Calculated properties

Formula; Space group; System; Theory; Remark; Result
Ca3Se2S; P-3m1; at 300 K; r2SCAN+rVV10; -; "median phonon mean free path for heat conduction 32 nm; median vg (heat carriers) 2.5 km/s; median τ of heat-carrying phonons 13 ps"
Mg3Cu4Ge4; Immm; -; r²SCAN; -; "⟨q_Bader⟩(Mg) 1.63 e; ⟨q_Bader⟩(Cu) -0.25 e; ⟨q_Bader⟩(Ge) -0.97 e"
Tm3Sc2Al3O12 garnet; -; -; a fit to the RPA's screening (on r2SCAN's bands); -; screening parameter 1.42 Å⁻¹
SrRuO4 (strontium ruthenium oxide); I41/a; -; r2SCAN shifted to the HSE06 gap; -; "ordinary index no at 589 nm (E ⊥ c) 2.36; c-axis refractive index at 589 nm 2.27"
SrMoSiO6; P1; -; r²SCAN; -; net magnetic moment μ 0.00 Bohr magnetons per atom
La2YIr4Ge3 (lanthanum yttrium iridium germanide); P-4m2; -; r²SCAN; -; "5d-projected electron count per Ir site in the occupied bands 8.1; Ir 5d-band center vs. EF (occupied states) -2.79 eV; 4s-projected electron count per Ge site in the occupied bands 1.4; Ge 4s-band center vs. EF (occupied states) -9.38 eV; 4p-projected electron count per Ge site in the occupied bands 2.8; Ge 4p-band center vs. EF (occupied states) -3.70 eV"
Pd6Ag3Ge; P21/m; -; r²SCAN; -; "electric field gradient (EFG) Vzz at germanium nuclei -3.84 ×10²¹ V/m²; germanium electric field gradient (EFG) asymmetry parameter 0.97; modulus of the germanium nuclear quadrupole coupling e²Qq/h 18.2 MHz; highest Ge NQR frequency 2.79 MHz"
amorphous Si67La25Ta8 oxide; -; -; a learned potential; -; "ρ_mass 3.739 g/cm³; number density (ρN) 66.509 atoms/nm³; average cation coordination number 4.841"
intermetallic PaPd6Cu; P4/mmm; -; r²SCAN; -; mean ε2 over 800–2500 nm (interband only, no Drude term) 29
Ce2ReC2 (cerium rhenium carbide); Pnma; -; r²SCAN; -; "PDOS(EF) of cerium 5d orbitals per eV per atom of Ce 0.39; PDOS(EF) of cerium 4f orbitals per eV per atom of Ce 1.51; PDOS(EF) of rhenium 5d orbitals per eV per atom of Re 0.41; PDOS(EF) of carbon 2p orbitals per eV per atom of C 0.11"
BaGeO2S; Cmcm; -; r²SCAN; -; "average Bader volume of Ba 26.3 Å^3; average Bader volume of Ge 8.3 Å^3; average Bader volume of O 16.2 Å^3; average Bader volume of S 34.1 Å^3"
BiInTeO6; P-31c; -; r²SCAN; -; volume per atom 13.8 Å^3/atom
LiGaBr4 (lithium gallium bromide); P21/c; p-type carriers; HSE06 + spin-orbit coupling; -; "Seebeck coefficient (1e+18 cm⁻³ doping, 900 K) 756 μV K⁻¹; Seebeck coefficient (1e+19 cm⁻³ doping, 900 K) 557 μV K⁻¹; Seebeck coefficient (1e+20 cm⁻³ doping, 900 K) 360 μV K⁻¹; Seebeck coefficient (1e+21 cm⁻³ doping, 900 K) 166 μV K⁻¹"
As2OSeS; P1; -0.8% biaxial strain in the (010) plane; PET-MAD-S 1.6+D3(BJ) (machine-learned potential); -; frequency of the lowest Γ-point optical mode (negative values denote imaginary frequencies) 41.91 1/cm
intermetallic Ca3PdZn8 (100) surface; C2/m; 4.4 Å film; PBEsol; -; vacuum work function 3.40 eV
HgTe (mercury telluride); C222; -; PBEsol; -; electronic density of states near the Fermi level (within about 0.4 eV) 0.084 states/eV per atom
P-3m1 Tm2O2S(0001) on R-3c Al2O3(0001); -; -; r2SCAN+rVV10; -; "ideal work of separation 1.34 J m⁻²; shortest nearest-neighbour distance across the interface 1.80 Å; interfacial dipole 1.50 eV"
hexagonal Mn3Ge; P63/mmc; W substituting for Ge, 1 in 6; r²SCAN; -; "electronic density of states near the Fermi level (within about 0.4 eV) 0.725 states/eV per atom; spin polarization near the Fermi level -27.40 %; net spin magnetisation per cell 58.18 μB; maximum spin magnetic moment on a single atom 3.418 μB"
Sr2AuSb (strontium gold antimonide); Fm-3m; -; r²SCAN; -; formation energy per atom -1.07 eV/atom
CdS (cadmium sulfide); R3m; -; r2SCAN+rVV10 and r2SCAN; signs depend on the cell's orientation; "piezoelectric charge coefficient d15 -15.5 pC/N; piezoelectric charge coefficient d22 1.1 pC/N; piezoelectric charge coefficient d31 -5.4 pC/N; piezoelectric charge coefficient d33 10.4 pC/N"
intermetallic MnAl10; Fd-3m; -; r²SCAN; -; "stiffness coefficient c11 129 GPa; stiffness coefficient c12 61.8 GPa; stiffness coefficient c44 52.1 GPa"
intermetallic Sr2CaPt2; P4/mbm; -; r²SCAN; -; B0 51 GPa
C2H14F4O5SZr; P-1; -; HSE06; -; "theoretical direct band gap 6.35 eV; theoretical E_gap with SO coupling 6.33 eV"
intermetallic Sc4AgInGa2; R-3m; -; r²SCAN; -; "electric field gradient (EFG) Vzz at gallium nuclei 1.17 ×10²¹ V/m²; gallium electric field gradient (EFG) asymmetry parameter 0.00; modulus of the gallium nuclear quadrupole coupling e²Qq/h 4.86 MHz; highest Ga NQR frequency 2.43 MHz"